Calculated properties

[r2SCAN] AgPd(SO4)2 (C2/m): vibrational free energy (50 K) = 85 meV/atom, vibrational free energy (100 K) = 82 meV/atom, vibrational free energy (200 K) = 71 meV/atom, vibrational free energy (298 K) = 54 meV/atom, vibrational free energy (600 K) = -33 meV/atom, vibrational free energy (1000 K) = -200 meV/atom
[r2SCAN+U] SrVO(PO4) (C2/c): vibrational free energy (50 K) = 81 meV/atom, vibrational free energy (100 K) = 80 meV/atom, vibrational free energy (200 K) = 71 meV/atom, vibrational free energy (298 K) = 56 meV/atom, vibrational free energy (600 K) = -22 meV/atom, vibrational free energy (1000 K) = -180 meV/atom